Simulation summary

DFT (PBEsol) run on ZrNiCuAl [P6₃mc] finished: unit cell volume (8 atoms) = 117.1 Å³
N12 run on Y₃Ni [Cmcm] finished: cell volume V = 412.7 Å³, number of atoms in the cell = 16
PET-OMAD-S (machine-learned potential) run on Ca₂PtSi [P2₁/m] finished: unit cell volume = 189.5 Å³, number of atoms in the cell = 8
DFT (PBEsol) run on TiPd₂Ag₄ [C2/m] finished: cell volume = 220.6 Å³, number of formula units Z = 2, volume per atom = 15.76 Å³
DFT (PBEsol) run on Li₄SO [P4/mmm] finished: unit cell volume = 68.48 Å³, number of formula units Z = 1
DFT (PBEsol) run on Mg5ZnO6 [P-4m2] finished: cell volume V = 174.4 Å³, number of formula units Z = 1
r2SCAN meta-GGA run on LaZn₂ [Imma] finished: cell volume V (Z = 4) = 265.2 Å³
r²SCAN+rVV10 run on 2H-tungsten diselenide [P6₃/mmc] finished: volume of the conventional unit cell (6 atoms) = 124.0 Å³, volume per atom = 20.67 Å³
r2SCAN meta-GGA run on KHfF₅ [Cmce] finished: cell volume = 805.3 Å³, number of atoms in the cell = 56
DFT (PBEsol) run on AlTaCN [P3m1] finished: unit cell volume = 49.62 Å³, number of formula units Z = 1
rVV10 run on AlPSeS₂ [C2/m] finished: conventional cell volume = 484.3 Å³, number of formula units Z = 4
r2SCAN meta-GGA run on CsCdBi [P4/nmm] finished: cell volume V (6 atoms) = 236.1 Å³, volume per atom = 39.35 Å³
PET-OMAD-S (machine-learned potential) run on OsGa₂ [I4/mmm] finished: volume of the conventional unit cell (Z = 2) = 83.91 Å³
GFN1-xTB (tight binding) run on ordered Sn₀.₁Si₀.₃Ge₀.₆ [Cm] finished: conventional cell volume (20 atoms) = 485.4 Å³
r2SCAN meta-GGA run on eskolaite (chromia) finished: unit cell volume (hexagonal axes, Z = 6) = 288.9 Å³, volume per atom = 9.630 Å³
DFT (PBE) run on Mg₃B₂S₆ [Pnnm] finished: unit cell volume (22 atoms) = 408.5 Å³